Formula & Symmetry & System & Theory & Remark & Result \\
\hline
La$_3$Rh$_4$Ge$_4$ & Immm & - & PET-OMAD-S (machine-learned potential) & - & average volume per atom 19.8 Å^3/atom \\
Au$_2$CuSn & R3m & -1% biaxial strain in the (10-10) plane & DFT-r2SCAN & without LO-TO splitting & highest phonon wavenumber at q = 0 (without LO–TO splitting) 180 1/cm \\